Simulation summary

r²SCAN+rVV10 gives tetragonal SnY4GeTe2 in No. 119 an electron occupation of the 4s subshell per germanium atom of 1.4, an occupied Ge 4s band center relative to the Fermi level of -7.76 eV, an electron occupation of the 4p subshell per germanium atom of 3.3, an occupied Ge 4p band center relative to the Fermi level of -1.32 eV, an electron occupation of the 5s subshell per tellurium atom of 1.6 and an occupied Te 5s band center relative to the Fermi level of -12.07 eV.
r²SCAN predicts that monoclinic TaLiO3 in No. 12 has an average electron effective mass of 2.70 m₀.
rVV10 predicts that monoclinic Au8Fe3 in No. 12 (non-spin-polarized) has a density of states within about 0.4 eV of the Fermi energy of 1.705 states/eV per atom.
r²SCAN gives tetragonal Ta5Sr2O9 in No. 123 a formation energy per atom of -2.82 eV atom⁻¹.
r²SCANh gives hexagonal Ta2Ba4O9 in No. 189 a computed VBM–CBM gap of 4.79 eV.
r²SCAN predicts that a dilute Ca solute in Cr3PdN in P-4m2 (remark: it replaces Cr) has an enthalpy of dissolution per solute atom at saturation of 1.86 eV and a solute relaxation volume of 12.7 Å³ per solute atom.
r²SCAN + SOC gives conduction electrons in trigonal Mg2SiO4 in No. 164 a peak τ-scaled power factor σS²/τ at 300 K of 2.7 ×10¹⁰ W/(m K² s), a peak τ-scaled power factor σS²/τ at 600 K of 7.5 ×10¹⁰ W/(m K² s) and a peak τ-scaled power factor σS²/τ at 900 K of 14 ×10¹⁰ W/(m K² s).
r²SCAN shifted to the HSE06 gap gives rhombohedral CrAuS2 in No. 160 a long-wavelength index of refraction of 3.24, a high-frequency dielectric constant of 10.5, a refractive index at 589 nm of 3.99, a birefringence Δn at long wavelengths of 0.333, a refractive-index anisotropy at 589 nm of 0.638 and a direct absorption edge (α = 1 μm⁻¹) of 2.25 eV.
r²SCAN predicts that orthorhombic Zr3YN4 in No. 65 has a bulk elastic modulus of 239 GPa.
HISS gives tetragonal AlFe3Si2 in No. 123 an average volume per atom of 10.1 Å³ per atom.
HSE06+D3(BJ) gives trigonal GaIn5Se3S3 in No. 156 (+2.25% (0001) biaxial strain) a lowest optical-branch frequency at the BZ center (negative for an imaginary mode) of 19.88 cm^-1.
r²SCAN predicts that orthorhombic Ni2Y2SiC in No. 71 has an EFG V_zz (Si) of -3.67 ×10²¹ V/m², a (V_xx − V_yy)/V_zz at the Si site of 0.04, an EFG V_zz (C) of -1.30 ×10²¹ V/m² and a (V_xx − V_yy)/V_zz at the C site of 0.95.